Computed values

Sc5Mg2Cu2In (space group P4/mbm) was studied in r2SCAN meta-GGA, where its reflectance (450 nm) equals 51 %, its reflectance (550 nm) equals 53 %, its reflectance (633 nm) equals 51 % and its reflectance (650 nm) equals 51 %.